| Crystal | Symmetry | Method | Result |
|---|---|---|---|
| wolframite-type InVO4 | P2/c | r²SCAN | unit-cell volume 132.3 Å³; number of atoms in the cell 12 |
| orthorhombic FeSi₃V₁₂ | Pmmm | r²SCAN | volume of the conventional unit cell (Z = 1) 203.0 Å³ |
| CsBaVO4 | P212121 | r²SCAN | unit cell volume (28 atoms) 516.0 Å³; volume per atom 18.43 Å³ |
| monoclinic O₆Si₂Sn | C2 | rVV10 | unit cell volume 252.0 Å³; number of atoms in the cell 18; volume per atom 14.00 Å³ |